DFT results

Compound	Symmetry	Theory	Result
SrMgBr4	P4/mmm	RPBE	unit cell volume (6 atoms) 191.7 Å³
BaCaCl4	P2_12_12_1	r2SCAN+rVV10	unit-cell volume 680.4 Å³; number of atoms in the cell 24; volume per atom 28.35 Å³